Computed values

Q: What does dielectric-dependent PBE0 give for a-Si₀.₉Sn₀.₁O₂ on GaN (remark: a learned potential made the glass)?
A: The calculated insulator gap is 9.520 eV.

Q: What does dielectric-dependent PBE0 give for a-Hf₀.₉La₀.₁O₁.₆₇N₀.₁₉ on GaN (remark: a learned potential made the glass)?
A: The calculated insulator gap is 5.103 eV.

Task: estimate the dielectric-dependent PBE0 result for amorphous Mg0.6Si0.4O1.2N0.13 on 4H-SiC (remark: a learned potential made the glass).
Answer: calculated insulator gap 6.473 eV

Q: What does dielectric-dependent PBE0 give for a-Y₂O₃ on InAs (remark: a learned potential made the glass; this method failed its lab check)?
A: The calculated insulator gap is 5.463 eV.

Task: estimate the dielectric-dependent PBE0 result for a-Zr₀.₉Hf₀.₁O₂ on GaN (remark: a learned potential made the glass).
Answer: calculated insulator gap 5.577 eV

Q: What does dielectric-dependent PBE0 give for a-Sm₀.₉Ti₀.₁O₁.₅₅ on Si (remark: a learned potential made the glass; this method failed its lab check; 4f levels left out)?
A: The calculated insulator gap is 5.410 eV.

Task: estimate the dielectric-dependent PBE0 result for a-Al₀.₉Si₀.₁O₁.₅₅ on Ge (remark: a learned potential made the glass; this method failed its lab check).
Answer: calculated insulator gap 7.500 eV

Q: What does dielectric-dependent PBE0 give for a-SiO₂ on 4H-SiC (remark: a learned potential made the glass)?
A: The calculated insulator gap is 9.830 eV.